Calculations on Fe$_3$Ni$_4$Si (space group I4/mmm, No. 139) with PET-OMat-S (machine-learned potential) yield a cell volume of 178.0 Å³ and a number of atoms in the cell of 16. Calculations on Sn2S3Se (space group Cm) with r²SCAN+D3(BJ) yield a unit cell volume (24 atoms) of 572.0 Å³ and a volume per atom of 23.83 Å³. Calculations on NiPd$_5$Zn$_2$ (space group Pmmm, No. 47) with DFT (r2SCAN) yield a cell volume of 111.7 Å³, a number of formula units Z of 1 and a volume per atom of 13.96 Å³. With DFT (r2SCAN), we obtain for Ag$_2$CuPO$_4$ (space group P1, No. 1) a cell volume of 101.8 Å³ and a number of formula units Z of 1. With DFT (PBEsol), we obtain for MgY$_2$Ni$_4$Si$_3$ (space group P$\bar{4}$m2, No. 115) a volume of the conventional unit cell (Z = 1) of 151.4 Å³ and a volume per atom of 15.14 Å³. With DFT (r2SCAN), we obtain for Sn$_2$HfO$_4$ (space group P4$_2$/mbc, No. 135) a unit-cell volume of 481.8 Å³, a number of atoms in the cell of 28 and a volume per atom of 17.21 Å³. With MEAM (force field), we obtain for MnCo3 (space group Pm-3m) a cell volume V (4 atoms) of 44.66 Å³. Calculations on K$_3$NaAg$_2$SbBi (space group Imm2, No. 44) with DFT (r2SCAN) yield a cell volume of 1058 Å³, a number of atoms in the cell of 32 and a volume per atom of 33.06 Å³. Calculations on KScSe$_2$ (space group P$\bar{3}$m1, No. 164) with MS1 yield a unit cell volume (4 atoms) of 108.2 Å³ and a volume per atom of 27.05 Å³. Calculations on Ga$_2$Al$_2$NP$_3$ (space group P3m1, No. 156) with SevenNet-l3i5+D3(BJ) (machine-learned potential) yield a cell volume V of 140.3 Å³ and a number of formula units Z of 1. With PET-OMAD-S (machine-learned potential), we obtain for HfSiC2 (space group R3m) a volume of the unit cell (hexagonal axes, Z = 3) of 156.4 Å³. With DFT (r2SCAN), we obtain for HfNi$_4$Al$_8$ (space group I4/mmm, No. 139) a unit cell volume of 354.9 Å³ and a number of formula units Z of 2. Calculations on full-Heusler Co$_2$FeAl with EAM (force field) yield a cell volume V of 194.5 Å³, a number of atoms in the cell of 16 and a volume per atom of 12.15 Å³. Calculations on AuBi (space group Pmma, No. 51) with rev-vdW-DF2 yield a cell volume V of 199.2 Å³, a number of formula units Z of 4 and a volume per atom of 24.90 Å³. Calculations on Bi$_5$NiPd$_{10}$Te$_7$ (space group P3m1, No. 156) with DFT (r2SCAN) yield a unit cell volume of 515.2 Å³ and a number of atoms in the cell of 23. Calculations on CuMg$_2$GaS$_4$ (space group I$\bar{4}$2m, No. 121) with DFT (PBE) yield a cell volume V (16 atoms) of 339.6 Å³ and a volume per atom of 21.23 Å³.